formula; symmetry; method; result
Sr2MgCu3Ge4; P-4m2; r2SCAN meta-GGA; "avg. Bader vol. (Sr) 18.3 Å3; avg. Bader vol. (Mg) 6.5 Å3; avg. Bader vol. (Cu) 17.2 Å3; avg. Bader vol. (Ge) 25.0 Å3"
Nd2NiO4; No. 138; r2SCAN+U; "avg. Bader vol. (Nd) 16.4 Å3; avg. Bader vol. (Ni) 8.0 Å3; avg. Bader vol. (O) 12.8 Å3"
SrMg4Al; No. 51; r2SCAN meta-GGA; "avg. Bader vol. (Sr) 23.6 Å3; avg. Bader vol. (Mg) 18.9 Å3; avg. Bader vol. (Al) 59.4 Å3"
Zr6MnSe2; No. 189; r2SCAN meta-GGA; "avg. Bader vol. (Zr) 18.0 Å3; avg. Bader vol. (Mn) 21.1 Å3; avg. Bader vol. (Se) 24.4 Å3"
MnGa4Al; No. 140; r2SCAN meta-GGA; "avg. Bader vol. (Mn) 15.1 Å3; avg. Bader vol. (Ga) 18.4 Å3; avg. Bader vol. (Al) 10.5 Å3"
Zr3Zn2Al4; No. 12; r2SCAN meta-GGA; "avg. Bader vol. (Zr) 16.2 Å3; avg. Bader vol. (Zn) 21.3 Å3; avg. Bader vol. (Al) 16.8 Å3"
CoIr7; No. 225; r2SCAN meta-GGA; "avg. Bader vol. (Co) 9.3 Å3; avg. Bader vol. (Ir) 14.6 Å3"
Sr2BiSe4; No. 55; r2SCAN+rVV10; "avg. Bader vol. (Sr) 19.7 Å3; avg. Bader vol. (Bi) 23.1 Å3; avg. Bader vol. (Se) 36.1 Å3"
Rb2RaCd2O4; No. 12; r2SCAN meta-GGA; "avg. Bader vol. (Rb) 28.0 Å3; avg. Bader vol. (Ra) 27.5 Å3; avg. Bader vol. (Cd) 21.6 Å3; avg. Bader vol. (O) 17.2 Å3"
TiTaPt2; No. 123; r2SCAN meta-GGA; "avg. Bader vol. (Ti) 9.9 Å3; avg. Bader vol. (Ta) 13.4 Å3; avg. Bader vol. (Pt) 19.9 Å3"
Th2IrAs2; No. 194; r2SCAN meta-GGA; "avg. Bader vol. (Th) 22.7 Å3; avg. Bader vol. (Ir) 22.2 Å3; avg. Bader vol. (As) 25.6 Å3"
K3LiPb2Sn2; No. 63; r2SCAN meta-GGA; "avg. Bader vol. (K) 25.6 Å3; avg. Bader vol. (Li) 4.3 Å3; avg. Bader vol. (Pb) 52.3 Å3; avg. Bader vol. (Sn) 50.3 Å3"